Calculated properties

## LiAlSn2O6 (R3)
DFT-r2SCAN results
E_f: -2.3 eV atom⁻¹

## Ca4GeSe5 (I4)
DFT-PBEsol results
E_f: -1.7 eV atom⁻¹